Formula & Symmetry & Case & experimental value & Method & Remark & Result \\
\hline
zinc dichromate (ZnCr2O7) & P2_1 & - & - & DFT (r2SCAN) & signs depend on the cell's orientation & piezoelectric strain coefficient (d14) 0.6 pC/N; piezoelectric strain coefficient (d16) -1.6 pC/N; piezoelectric strain coefficient (d21) -5.7 pC/N; piezoelectric strain coefficient (d22) 15.7 pC/N; piezoelectric strain coefficient (d23) 2.1 pC/N; piezoelectric strain coefficient (d25) -2.1 pC/N \\
molybdenum diphosphide (MoP2) & Cmc2_1 & at 6 GPa & - & DFT (PBEsol) & - & density of states within about 0.2 eV of the Fermi level 0.159 states/eV per atom \\
K3SmGa3B12S12I & P6322 & - & optical gap 2.35 eV (diffuse reflectance) & rVV10 & 4f levels left out & calculated band gap 2.4 eV \\
La2Rh2In & Immm & - & - & DFT (r2SCAN) & - & field gradient Vzz (La) 4.80 ×10²¹ V/m²; field gradient's asymmetry (La) 0.04; quadrupole coupling size (La) 23.9 MHz; highest NQR line (La) 5.13 MHz; field gradient Vzz (Rh) 12.1 ×10²¹ V/m²; field gradient's asymmetry (Rh) 0.45 \\
LaMg9Rh2 & I4_1/amd & - & - & DFT (r2SCAN) & - & colour CIELAB (L*) 83; colour CIELAB (a*) 1; colour CIELAB (b*) 1; colour CIELAB (C*) 2 \\
CsRbSn2O3 & R-3m & - & - & DFT (PBEsol) & - & volume 24 Å³ per atom \\
Cu6SiO8 & F-43m & - & - & SCAN & - & largest spin moment on one atom 0.599 μB \\
bismuth selenoiodide (BiSeI) & Pnma & - & optical gap 1.32 eV (light polarised E perpendicular to c) & vdW-DF3-opt2 & - & calculated band gap 1.4 eV \\
Y3SiS2(011) & Immm & terminated by half a plane of Y, with S, Y and Si beneath & - & DFT (r2SCAN) & - & outer atoms move out from slab middle (Y) -0.32 Å \\
Sb2Se2Te & R3m & - & - & hybrid DFT (HSE06) & - & calculated widest gap near the Fermi level 0.615 eV; calculated gap between filled and empty levels 0.615 eV \\
Cu(HSO4)2 & P-1 & - & - & r2SCAN+U+rVV10 & - & calculated least direct gap 2.55 eV \\
Mg5Ag6 & Immm & - & - & DFT (r2SCAN) & - & plasma frequency 6.73 eV; rms Fermi velocity 10.1 ×10⁵ m/s; resistivity times mean free path 11.6 ×10⁻¹⁶ Ω m²; lowest plasma frequency 6.19 eV; highest plasma frequency 7.09 eV; resistivity times mean free path along best axis 10.6 ×10⁻¹⁶ Ω m² \\